Calculated properties

| compound | space group | functional | result |
|---|---|---|---|
| TiAsO$_4$ | Cm, #8 | r2SCAN+U | energy above the convex hull 64 meV per atom; volumetric mass density 3.96 g/cc |
| Fr3RhF6 | Fm-3m | r²SCAN | energy above the convex hull 0.0 meV per atom; volumetric mass density 6.53 g/cc; formation energy with SOC -2.555 eV/atom |